Simulation summary

## orthorhombic Cu3FeSnS5 in C222
r2SCAN results
mass per unit volume: 4.55 g/cm³
E_compound − E_competing phases: 17 meV per atom
cohesive energy (E_coh): 3.90 eV per atom

## CaF2 in Fm-3m
PBEsol results
average electron effective mass: 0.55 m0

## rhombohedral Al2TeSe in R3m, atomically thin sheet, N = 4 layers
PBE+D3(BJ) results
cleavage energy: 0.31 J/m2

## hexagonal RaO in P63/mmc
r2SCAN results
mass per unit volume: 8.84 g/cm³
cohesive energy (E_coh): 4.66 eV per atom

## tungstenite (WS2) in P63/mmc
r2SCAN+D4 results
theoretical Kane energy at the minimum direct band gap: 4.00 eV
theoretical offset of the absorption edge above Eg: 0.71 eV

## tetragonal MgPd2Hg in P4/mmm
phonons alone in PBEsol, at 300 K results
electron mean free path at 300 K: 26.6 nm

## tetragonal Pd2CuH2 in I4/mmm
PBEsol results
logarithmic average phonon frequency ω_log: 40.7 meV
London magnetic penetration depth of the defect-free crystal: 41 nm
ξ0 (clean limit): 1296 nm
Fermi-surface variation of the superconducting energy gap Δ: 120 %
product λ⟨ω²⟩ of EPC constant and mean square phonon frequency: 1369 meV²

## cubic LiSnSb in F-43m, wavelength: 300, thickness: 10
PBEsol results
colour coordinate b*: 2
C* value in CIELAB colour space: 2
fraction of incident solar radiation absorbed by a flat surface: 10 %
light transmittance τv for a 10-nm-thick layer: 25 %
bandwidth of hyperbolic dispersion: 0.00 eV

## rhombohedral ScMg4 in R-3m
isotropic Eliashberg theory in PBEsol results
isotropic Eliashberg Tc: 0.0 K

## orthorhombic Na2S in Pmm2
r2SCAN results
formation energy: -1.21 eV per atom
measured: Na2S (cubic, Fm-3m): formation enthalpy = -372 kJ/mol (298 K)

## tetragonal Fe2BrF5 in P4/nbm
r2SCAN+U+rVV10 results
largest atom-resolved magnetic moment: 4.00 Bohr magnetons
magnetic polarization J: 0.00 T
energy advantage of parallel spin alignment over the best alternative arrangement: -173 meV per magnetic atom

## hexagonal TaV2N3 in P-6m2
PET-MAD-S 1.6 (machine-learned potential) results
bulk elastic modulus: 292 GPa